Q: What does PET-MAD-S 1.6 (machine-learned potential) give for monoclinic Nb2TaP3 (Cm, no. 8)?
A: The volume of the unit cell is 190.7 Å³ and the number of atoms in the cell is 12.

Q: What does LDA give for rhombohedral GeBi2Te4 (R-3m, no. 166)?
A: The cell volume V (hexagonal axes, Z = 3) is 645.1 Å³.

Task: estimate the SevenNet-0 (machine-learned potential) result for cubic AlLuH6 (Fm-3m, no. 225).
Answer: unit cell volume (Z = 4) 429.4 Å³

Task: estimate the r²SCAN result for monoclinic Ru3Hf2Si4 (C2/c, no. 15).
Answer: unit-cell volume (Z = 8) 1052 Å³